First-principles data

We ran r²SCAN+rVV10 on Sc3SnB (space group Pm-3m) and found that its integrated solar absorptance A_sol of an optically flat surface is 52 %, its Q_LSP (−ε′/ε″) at 633 nm is 0.00, its R at 633 nm is 46 %, its T_vis (daylight, 10 nm thick film) is 26 %, its polarised reflectance contrast ΔR at 633 nm is 0 points and its avg. imaginary dielectric constant from band-to-band transitions (800–2500 nm) is 16.1.
When Mg5Ga3 (space group Pnma) is calculated with r²SCAN, the integrated solar absorptance A_sol of an optically flat surface is 18 %, the Q_LSP (−ε′/ε″) at 633 nm is 1.23, the R at 633 nm is 81 %, the T_vis (daylight, 10 nm thick film) is 14 %, the polarised reflectance contrast ΔR at 633 nm is 3 points and the median-to-maximum ratio of the plasma frequencies along the three principal axes is 0.92.
When Li2AgSn2 (space group I41/amd) is calculated with r²SCAN, the integrated solar absorptance A_sol of an optically flat surface is 28 %, the Q_LSP (−ε′/ε″) at 633 nm is 0.70, the R at 633 nm is 71 %, the T_vis (daylight, 10 nm thick film) is 24 %, the polarised reflectance contrast ΔR at 633 nm is 13 points and the median-to-maximum ratio of the plasma frequencies along the three principal axes is 1.
We ran r²SCAN on T2-Ta5SiB2 (space group I4/mcm) and found that its integrated solar absorptance A_sol of an optically flat surface is 46 %, its Q_LSP (−ε′/ε″) at 633 nm is 0.00, its R at 633 nm is 52 %, its T_vis (daylight, 10 nm thick film) is 24 %, its polarised reflectance contrast ΔR at 633 nm is 2 points and its median-to-maximum ratio of the plasma frequencies along the three principal axes is 1.
When 1T-palladium ditelluride is calculated with r²SCAN+rVV10, the integrated solar absorptance A_sol of an optically flat surface is 25 %, the Q_LSP (−ε′/ε″) at 633 nm is 1.05, the R at 633 nm is 78 %, the T_vis (daylight, 10 nm thick film) is 21 % and the polarised reflectance contrast ΔR at 633 nm is 6 points.
When SrIn6Bi (space group P4/mmm) is calculated with r²SCAN, the integrated solar absorptance A_sol of an optically flat surface is 17 %, the Q_LSP (−ε′/ε″) at 633 nm is 1.67, the R at 633 nm is 84 % and the T_vis (daylight, 10 nm thick film) is 19 %.
When ScAl3B8 (space group P6/mmm) is calculated with r²SCAN, the integrated solar absorptance A_sol of an optically flat surface is 39 %, the Q_LSP (−ε′/ε″) at 532 nm is 0.35, the R at 532 nm is 41 % and the T_vis (daylight, 10 nm thick film) is 47 %.
When L12 scandium trialuminide (space group Pm-3m) is calculated with r²SCAN, the integrated solar absorptance A_sol of an optically flat surface is 40 %, the Q_LSP (−ε′/ε″) at 633 nm is 0.00 and the R at 633 nm is 59 %.
When TiNb8C8 (space group P-31m) is calculated with r²SCAN, the integrated solar absorptance A_sol of an optically flat surface is 39 %, the Q_LSP (−ε′/ε″) at 633 nm is 0.32, the R at 633 nm is 62 %, the T_vis (daylight, 10 nm thick film) is 27 %, the polarised reflectance contrast ΔR at 633 nm is 1 points and the median-to-maximum ratio of the plasma frequencies along the three principal axes is 0.79.
When AgPt3O6 (space group Cmmm) is calculated with r²SCAN, the integrated solar absorptance A_sol of an optically flat surface is 66 % and the T_vis (daylight, 200 nm thick film) is 0.0 %.
When zirconium monotelluride (space group P63/mmc) is calculated with r²SCAN+rVV10, the integrated solar absorptance A_sol of an optically flat surface is 50 %, the Q_LSP (−ε′/ε″) at 633 nm is 0.00, the R at 633 nm is 44 %, the T_vis (daylight, 10 nm thick film) is 31 %, the polarised reflectance contrast ΔR at 633 nm is 7 points and the avg. imaginary dielectric constant from band-to-band transitions (800–2500 nm) is 29.8.
We ran r²SCAN on dipalladium silicide (space group P-62m) and found that its integrated solar absorptance A_sol of an optically flat surface is 46 %, its Q_LSP (−ε′/ε″) at 633 nm is 0.00, its R at 633 nm is 51 %, its T_vis (daylight, 10 nm thick film) is 21 %, its polarised reflectance contrast ΔR at 633 nm is 7 points and its avg. imaginary dielectric constant from band-to-band transitions (800–2500 nm) is 18.5.